* Fe$_{3}$CoPt$_{2}$Ni$_{2}$ (Pmmm): DFT (PBEsol) lattice constant a 3.654 Å, lattice constant b 3.672 Å, lattice constant c 7.169 Å, density 12.67 g/cm³, mean distance to the nearest neighbour 2.551 Å, shortest distance from Fe to its first shell of neighbours 2.539 Å
* Zr$_{2}$B (R3m): SevenNet-l3i5 (machine-learned potential) lowest optical phonon at the zone centre (negative if imaginary) 57.59 cm⁻¹
* Zr$_{8}$C$_{5}$ (R-3m): DFT (r2SCAN) volume 16.1 Å³/atom
* Na$_{2}$NiO$_{2}$ (Immm), -1% isotropic strain within the (100) plane: DFT (PBEsol) hole mass (harmonic mean over directions) 3.473 m_e, energy relative to the unstrained cell 1.487 meV/atom, mean in-plane stress, positive in tension -1.750 GPa
* KHgBr$_{3}$ (Pm-3m): LDA+SOC density of states within about 0.2 eV of the Fermi level 0.191 states/eV per atom
* La$_{3}$Zn$_{4}$Sn$_{4}$ (C2/m): DFT (r2SCAN) reflectance (450 nm) 53 %, reflectance (550 nm) 51 %, reflectance (633 nm) 51 %, reflectance (650 nm) 52 %
* C$_{6}$Br$_{2}$F$_{4}$ (P2$_{1}$/c): r²SCAN+rVV10 hole mass (along b) 1.8 m_e, hole mass (at 2° from c) 6.6 m_e
* CuMnCr$_{4}$Se$_{8}$ (F-43m), temp. 600 K: DFT (r2SCAN) median free path (heat carriers) 56 nm, median speed (heat carriers) 2.2 km/s, median lifetime (heat carriers) 15 ps
* LaNi$_{3}$Ge$_{2}$ (P6$_{3}$/mmc): DFT (r2SCAN) interband ε2 (0.5 eV) 64, interband ε2 (0.75 eV) 37, interband ε2 (1 eV) 24, interband ε2 (1.25 eV) 16, interband ε2 (1.5 eV) 14, interband ε2 (2 eV) 14
* CoSn$_{2}$ (I4/mcm), (1 0 0)-oriented surface, 12.6 Å thin film: DFT (PBEsol) density of states within about 0.2 eV of the Fermi level 0.695 states/eV per atom
* LaNiZn$_{3}$ (Cmcm): DFT (r2SCAN) interband ε2 (0.5 eV) 90, interband ε2 (0.75 eV) 62, interband ε2 (1 eV) 44, interband ε2 (1.25 eV) 31, interband ε2 (1.5 eV) 24, interband ε2 (2 eV) 18
* a-Si$_{0.79}$N$_{0.11}$C$_{0.1}$ (ρ = 2.364 g/cm³): r²SCAN+rVV10 (remark: a learned potential made the glass; this method failed its lab check; its conductivities tend to be low) Allen-Feldman thermal conductivity (100 K) 0.407 W/(m K), Allen-Feldman thermal conductivity (150 K) 0.558 W/(m K), Allen-Feldman thermal conductivity (200 K) 0.647 W/(m K), Allen-Feldman thermal conductivity (250 K) 0.700 W/(m K), Allen-Feldman thermal conductivity (400 K) 0.771 W/(m K), Allen-Feldman thermal conductivity (500 K) 0.791 W/(m K)
* FeCo$_{2}$InN (P4/mmm): DFT (r2SCAN) log moment slope with log volume 0.74, hydrostatic bulk modulus 199 GPa
* Sc$_{5}$Rh$_{4}$Ir (P4/mmm): DFT (r2SCAN) states at Fermi level with spin-orbit coupling 0.26 per eV per atom, cohesive energy with spin-orbit coupling 5.83 eV/atom
* a-H$_{35}$N$_{25}$O$_{10}$Si$_{30}$ (ρ = 2.206 g/cm³): r²SCAN+rVV10 (remark: a learned potential made the glass; this method failed its lab check; its conductivities tend to be low) Allen-Feldman thermal conductivity (600 K) 0.900 W/(m K)
* FeRh$_{5}$Pd$_{2}$ (I4/mmm): DFT (r2SCAN) formation energy -0.02 eV/atom
* CaY$_{2}$Ir$_{2}$ (P4/mbm): DFT (r2SCAN) states at Fermi level with spin-orbit coupling 0.50 per eV per atom, cohesive energy with spin-orbit coupling 5.21 eV/atom
* Ba$_{2}$(C$_{2}$HO$_{4}$)$_{2}$(C$_{2}$O$_{4}$)·2H$_{2}$O (P2$_{1}$/c): r²SCAN+rVV10 shifted to the HSE06 gap refractive index at 589 nm (nearly perpendicular to the ab plane) 1.55, refractive index at 589 nm (at 10° from a) 1.61, refractive index at 589 nm (along b) 1.66
* Sr$_{3}$MoO$_{6}$ (C2/m), at 20 GPa: hybrid DFT (HSE06) lattice constant a 9.596 Å, lattice constant b 5.553 Å, lattice constant c 5.822 Å, density 5.840 g/cm³, mean distance to the nearest neighbour 2.018 Å, shortest distance from O to its first shell of neighbours 1.871 Å
* KBa4Sb3O (I4/mcm): r²SCAN+rVV10 energy above hull 0.0 meV/atom, cohesive energy 3.92 eV/atom, density 4.98 g/cm³, formation energy with spin-orbit coupling -1.584 eV/atom
* beta-TeO$_{3}$, As-for-Te substitution (AsTe): r²SCAN with HSE06 band edges unpaired electrons (charge +2) 1, unpaired electrons (charge +1) 0.00, unpaired electrons (charge 0) 1, unpaired electrons (charge -1) 0.00
* Mg$_{2}$SnGeP$_{4}$ (I-4): GW (G₀W₀@r²SCAN) calculated least direct gap 2.47 eV, quasiparticle weight at valence top 0.76, quasiparticle weight at conduction bottom 0.79, calculated band gap with spin-orbit coupling 2.46 eV, calculated least direct gap with spin-orbit coupling 2.46 eV
* Sn$_{3}$As$_{2}$Se$_{6}$ (P-3), Pb-for-Sn substitution (PbSn) (6-fold site), site fraction 1/9: B1WC calculated widest gap near the Fermi level 0.717 eV, calculated gap between filled and empty levels 0.717 eV
* Ti$_{6}$PtIn (Pm-3): WC density of states within about 0.2 eV of the Fermi level 1.232 states/eV per atom